SrGeN₂ (Pbca)
functional: r²SCAN
a-axis electron effective mass: 0.30 m₀
effective electron mass in the b direction: 0.31 m₀
effective mass of electrons along the crystallographic c axis: 0.35 m₀

Ba₃MnNb₂O₉ (P3̄m1)
functional: r2SCAN+U
in-plane (ab) electron effective mass: 0.85 m₀
effective mass of electrons along the crystallographic c axis: 0.96 m₀

RbNaTeCl₆ (P312)
functional: r2SCAN+rVV10
in-plane (ab) electron effective mass: 2.7 m₀
effective mass of electrons along the crystallographic c axis: 1.4 m₀

AgMgCrF6 (P-31c)
functional: r2SCAN+U
in-plane (ab) electron effective mass: 10 m₀
effective mass of electrons along the crystallographic c axis: 5.4 m₀

Ba₂Cu₂S₃ (C2/m)
functional: r2SCAN+rVV10
conduction-band effective mass at 18° from the normal to the (001) plane: 0.37 m₀
effective electron mass in the b direction: 0.42 m₀
electron m* at 18° relative to the a axis: 0.58 m₀

CsErZnSe₃ (Cmcm)
functional: r2SCAN+rVV10
a-axis electron effective mass: 0.25 m₀
effective mass of electrons along the crystallographic c axis: 1.3 m₀
effective electron mass in the b direction: 2.2 m₀

brannerite-type MgV₂O₆ (C2/m)
functional: r2SCAN+rVV10
effective electron mass in the b direction: 1.2 m₀
a-axis electron effective mass: 4.5 m₀
effective electron mass along c*: 44 m₀

C₁₁H₉F₃N₂O₃ (P1̄)
functional: r2SCAN+rVV10
electron eff. mass (10° off the (100) normal): 5.6 m₀
effective electron mass along a direction 5° from [010]: 7.7 m₀

K2MgMo2O8·2H2O (P-1)
functional: r²SCAN
effective mass m_n* for electrons 9° away from [110]: 2.5 m₀
effective mass m_n* for electrons 7° away from [11̄0]: 3.5 m₀
conduction-band effective mass at 9° from the normal to the (001) plane: 13 m₀

RbEuI₃ (Cmcm)
functional: r2SCAN+rVV10
a-axis electron effective mass: 0.32 m₀
effective electron mass in the b direction: 0.81 m₀
effective mass of electrons along the crystallographic c axis: 1.9 m₀

LiAgHgI₄ (I4̄)
functional: r2SCAN+rVV10
in-plane (ab) electron effective mass: 0.39 m₀
effective mass of electrons along the crystallographic c axis: 0.60 m₀

TlHgCrF₆ (P312)
functional: r2SCAN+U
in-plane (ab) electron effective mass: 0.99 m₀
effective mass of electrons along the crystallographic c axis: 1.3 m₀

Cs3Tl2NpCl9 (P-3m1)
functional: r2SCAN+rVV10
in-plane (ab) electron effective mass: 18 m₀

alpha-Zr₂N₂S
functional: r²SCAN
in-plane (ab) electron effective mass: 0.35 m₀
effective mass of electrons along the crystallographic c axis: 0.84 m₀

Sr₃Nb₂O₈ (R3̄m)
functional: r²SCAN
in-plane (ab) electron effective mass: 0.42 m₀
effective mass of electrons along the crystallographic c axis: 0.57 m₀

Na₃Rh₂NpS₆ (C2/m)
functional: r²SCAN
effective electron mass in the b direction: 1.1 m₀
electron m* at 8° relative to the a axis: 1.2 m₀
conduction-band effective mass at 8° from the normal to the (001) plane: 1.8 m₀

Na₃Li₂PuO₆ (C2/m)
functional: r²SCAN
effective electron mass in the b direction: 6.3 m₀
electron m* at 3° relative to the a axis: 8.2 m₀
conduction-band effective mass at 3° from the normal to the (001) plane: 24 m₀

K2NiF4-type Sr₂TiO₄
functional: r²SCAN
in-plane (ab) electron effective mass: 0.45 m₀

BaAl₂As₂ (P2₁/c)
functional: r2SCAN+rVV10
m_e* (3° from [001]): 0.34 m₀
effective electron mass in the b direction: 0.64 m₀
electron eff. mass (3° off the (100) normal): 0.97 m₀

FrPoF₆ (R3̄m)
functional: r²SCAN
in-plane (ab) electron effective mass: 1.1 m₀
effective mass of electrons along the crystallographic c axis: 1.7 m₀

C-type InP₃O₉
functional: r²SCAN
electron m* at 5° relative to the a axis: 0.56 m₀
effective electron mass in the b direction: 0.59 m₀
conduction-band effective mass at 5° from the normal to the (001) plane: 0.60 m₀

C20H24CoN14O4 (P-1)
functional: r2SCAN+rVV10
electron m* at 8° relative to the a axis: 23 m₀

Ra3Am2O5Te (Pmmm)
functional: r²SCAN
a-axis electron effective mass: 3.0 m₀
effective electron mass in the b direction: 3.4 m₀

CsCu₂SbCl₆ (R3̄)
functional: r2SCAN+rVV10
in-plane (ab) electron effective mass: 0.64 m₀
effective mass of electrons along the crystallographic c axis: 3.3 m₀